Calculated properties

Q: What does DFT-r2SCAN give for Mn4GeSe2 (space group P-3m1)?
A: The volume of the conventional unit cell is 154.9 Å³ and the number of atoms in the cell is 7.

Q: What does PET-OMat-S (machine-learned potential) give for Ga3In2PSb4 (space group R3m)?
A: The volume of the conventional unit cell (hexagonal axes) is 922.5 Å³ and the number of formula units Z is 3.

Task: estimate the DFT-PBE result for Zr2HfCN2 (space group I4/mmm).
Answer: volume of the conventional unit cell (Z = 2) 147.4 Å³

Task: estimate the DFT-r2SCAN result for Sc6Mg2N (space group Fm-3m).
Answer: volume of the conventional unit cell 764.4 Å³ and number of formula units Z 4

Q: What does DFT-r2SCAN give for Ga2Zr (space group Cmmm)?
A: The volume of the conventional unit cell (Z = 4) is 212.4 Å³ and the volume per atom is 17.70 Å³.

Q: What does PET-OMat-S+D3(BJ) (machine-learned potential) give for lithium formate monohydrate (LiCH3O3)?
A: The volume of the conventional unit cell is 302.4 Å³ and the number of formula units Z is 4.

Task: estimate the MEAM (force field) result for CoCr2 (space group Fd-3m).
Answer: volume of the conventional unit cell 308.9 Å³ and number of formula units Z 8

Task: estimate the DFT-r2SCAN result for LaGeAsO6 (space group P-6c2).
Answer: volume of the conventional unit cell 220.9 Å³ and number of atoms in the cell 18

Task: estimate the DFT-HSE06 result for LuRbS2 (space group P6_3/mmc).
Answer: volume of the conventional unit cell 212.1 Å³ and number of formula units Z 2

Q: What does DFT-PBE give for GaTaO4 (space group I41/amd)?
A: The volume of the conventional unit cell is 272.8 Å³ and the number of formula units Z is 4.

Q: What does r2SCAN+rVV10 give for Cs2AgNbSe4 (space group Fddd)?
A: The volume of the conventional unit cell (Z = 8) is 2210 Å³ and the volume per atom is 34.53 Å³.

Q: What does DFT-PBEsol give for anosovite-type Ta3N5?
A: The volume of the conventional unit cell is 406.7 Å³ and the number of atoms in the cell is 32.

Task: estimate the DFT-PBEsol result for Ag5Hf2 (space group I4/mmm).
Answer: volume of the conventional unit cell (Z = 2) 253.0 Å³

Q: What does DFT-r2SCAN give for Ta2Zr2Ca3N8 (space group C2/m)?
A: The volume of the conventional unit cell is 406.5 Å³, the number of atoms in the cell is 30 and the volume per atom is 13.55 Å³.

Task: estimate the BEEF-vdW result for AlCuIrNb (space group F-43m).
Answer: volume of the conventional unit cell 239.4 Å³, number of atoms in the cell 16 and volume per atom 14.96 Å³

Task: estimate the PET-OMAD-S (machine-learned potential) result for tetragonal InAgS2.
Answer: volume of the conventional unit cell (16 atoms) 382.3 Å³

Q: What does DFT-PBEsol give for BaAg2AlSn (space group Imm2)?
A: The volume of the conventional unit cell is 244.2 Å³ and the number of formula units Z is 2.

Task: estimate the DFT-PBEsol result for Mg4S2SeTe (space group P3m1).
Answer: volume of the conventional unit cell (8 atoms) 206.9 Å³

Task: estimate the DFT-r2SCAN result for YNiAl3 (space group Pnma).
Answer: volume of the conventional unit cell (20 atoms) 346.8 Å³

Q: What does DFT-r2SCAN give for SrPb2PF11 (space group P1)?
A: The volume of the conventional unit cell is 233.1 Å³ and the number of formula units Z is 1.

Task: estimate the EAM (force field) result for Al5Mo (space group P6_322).
Answer: volume of the conventional unit cell 204.5 Å³ and number of atoms in the cell 12

Task: estimate the rev-vdW-DF2 result for SnIn (space group Pm-3m).
Answer: volume of the conventional unit cell 56.85 Å³, number of atoms in the cell 2 and volume per atom 28.42 Å³

Task: estimate the DFT-PBEsol result for Ge3Si (space group P2_1/m).
Answer: volume of the conventional unit cell 351.5 Å³ and number of formula units Z 4

Task: estimate the DFT-PBEsol result for Al2Ga6As5Sb3 (space group R3m).
Answer: volume of the conventional unit cell (hexagonal axes) 1204 Å³ and number of atoms in the cell 48